Computed values

| Crystal | Space group | System | Method | Remark | Result |
|---|---|---|---|---|---|
| dysprosium sesquioxide | Ia-3, no. 206 | B_O | DD-RSH-CAM | further charges may be stable | FWHM at room temperature of the luminescence from hole capture by a centre of charge +2 0.61 eV |
| zircon-type holmium(III) arsenate | - | Ce_Ho | r2SCAN with HSE06 band edges | - | FWHM at room temperature of the luminescence from hole capture by a centre of charge 0 0.60 eV |
| CaFe2O4-type strontium indium oxide | - | Sr_In, crystallographic site 4c, frac. coords. [0.07, 0.25, 0.39] | hybrid DFT (HSE06) | - | spectral width of the emission at room temperature (e⁻ capture, initial q = 0) 0.59 eV |
| Sr2Hf3O8 | C2/m, no. 12 | Tm_Sr | r2SCAN with HSE06 band edges | further charges may be stable | FWHM at room temperature of the luminescence from hole capture by a centre of charge 0 0.68 eV |
| Ba2YTaO6 | Fm-3m | O vacancy | r2SCAN with HSE06 band edges | further charges may be stable; The perfect crystal gains by a distortion that a defect or a carrier set off in another calculation, so it is probably unstable at 0 K, and these numbers are for the undistorted form | FWHM at room temperature of the luminescence from hole capture by a centre of charge +1 0.63 eV |
| CuBSe2 | Pna2_1, no. 33 | Se_i | r2SCAN with HSE06 band edges | - | FWHM at room temperature of the luminescence from hole capture by a centre of charge -2 0.21 eV |
| Cd3ZnS4 | P-43m | Mn on Zn's site | r2SCAN with HSE06 band edges | - | spectral width of the emission at room temperature (e⁻ capture, initial q = +1) 0.34 eV |
| BaGeTeO6 | P-6c2, no. 188 | V_Ba | r2SCAN with HSE06 band edges | - | spectral width of the emission at room temperature (e⁻ capture, initial q = -1) 0.85 eV |
| wurtzite magnesium telluride | P6_3mc, no. 186 | I_Te | r2SCAN+rVV10 with HSE06 band edges | further charges may be stable | FWHM at room temperature of the luminescence from hole capture by a centre of charge -1 0.49 eV |
| rhombohedral barium metatitanate | - | Ta_Ti | r2SCAN with HSE06 band edges | further charges may be stable | FWHM at room temperature of the luminescence from hole capture by a centre of charge 0 0.48 eV |
| Mg3Al14O24 | Cm, no. 8 | V_Mg, Wyck. 2a, frac. coords. 0.51 0 0.76 | r2SCAN with HSE06 band edges | - | spectral width of the emission at room temperature (e⁻ capture, initial q = -1) 0.78 eV |
| BeSiP2 | I-42d | P vacancy | r2SCAN with HSE06 band edges | - | FWHM at room temperature of the luminescence from hole capture by a centre of charge 0 0.25 eV |